Calculated properties

Within r²SCAN, Sr2Cu4GeSi3 in P-4m2 is found to have a 4d-projected local density of states at the Fermi level per eV per strontium atom of 0.35, a 3d-projected local density of states at the Fermi level per eV per copper atom of 0.14, a 4s-projected local density of states at the Fermi level per eV per germanium atom of 0.079, a 4p-projected local density of states at the Fermi level per eV per germanium atom of 0.33 and a 3p-projected local density of states at the Fermi level per eV per silicon atom of 0.51. Within r²SCAN, Zn3Ni2Sc in P6/mmm is found to have a 3d-projected local density of states at the Fermi level per eV per scandium atom of 1.08, a 3d-projected local density of states at the Fermi level per eV per nickel atom of 0.48 and a 3d-projected local density of states at the Fermi level per eV per zinc atom of 0.016. Within r²SCAN, MnYSi in Pnma is found to have a 4d-projected local density of states at the Fermi level per eV per yttrium atom of 1.08, a 3d-projected local density of states at the Fermi level per eV per manganese atom of 0.85 and a 3p-projected local density of states at the Fermi level per eV per silicon atom of 0.16. La6Mg23C in Fm-3m was studied in r²SCAN, where its 5d-projected local density of states at the Fermi level per eV per lanthanum atom equals 1.91, its 4f-projected local density of states at the Fermi level per eV per lanthanum atom equals 0.11 and its 2p-projected local density of states at the Fermi level per eV per carbon atom equals 0.13. Within r²SCAN, In4Au6Ba in P-6 is found to have a 5d-projected local density of states at the Fermi level per eV per barium atom of 0.68, a 5d-projected local density of states at the Fermi level per eV per gold atom of 0.11, a 5s-projected local density of states at the Fermi level per eV per indium atom of 0.13 and a 5p-projected local density of states at the Fermi level per eV per indium atom of 0.54. Zn23Zr6B in Fm-3m was studied in r²SCAN, where its 4d-projected local density of states at the Fermi level per eV per zirconium atom equals 0.88, its 3d-projected local density of states at the Fermi level per eV per zinc atom equals 0.009 and its 2p-projected local density of states at the Fermi level per eV per boron atom equals 0.068. Fe3Ta in R3m was studied in r²SCAN, where its 5d-projected local density of states at the Fermi level per eV per tantalum atom equals 1.02 and its 3d-projected local density of states at the Fermi level per eV per iron atom equals 0.52. Within r²SCAN, CeRh2 in Fd-3m is found to have a 5d-projected local density of states at the Fermi level per eV per cerium atom of 0.40, a 4f-projected local density of states at the Fermi level per eV per cerium atom of 2.15 and a 4d-projected local density of states at the Fermi level per eV per rhodium atom of 0.50. Within r²SCAN, Bi2CrTi4 in I4/mcm is found to have a 3d-projected local density of states at the Fermi level per eV per titanium atom of 0.29, a 3d-projected local density of states at the Fermi level per eV per chromium atom of 0.28, a 6s-projected local density of states at the Fermi level per eV per bismuth atom of 0.004 and a 6p-projected local density of states at the Fermi level per eV per bismuth atom of 0.11. Li3Fe2Cl8 in C2/m was studied in r²SCAN+U, where its 3d-projected local density of states at the Fermi level per eV per iron atom equals 2.57 and its 3p-projected local density of states at the Fermi level per eV per chlorine atom equals 0.18. IrVZr in Imma was studied in r²SCAN, where its 4d-projected local density of states at the Fermi level per eV per zirconium atom equals 0.53, its 3d-projected local density of states at the Fermi level per eV per vanadium atom equals 0.86 and its 5d-projected local density of states at the Fermi level per eV per iridium atom equals 0.30. Within r²SCAN, Co4MoTa in F-43m is found to have a 5d-projected local density of states at the Fermi level per eV per tantalum atom of 0.79, a 4d-projected local density of states at the Fermi level per eV per molybdenum atom of 0.80 and a 3d-projected local density of states at the Fermi level per eV per cobalt atom of 0.58.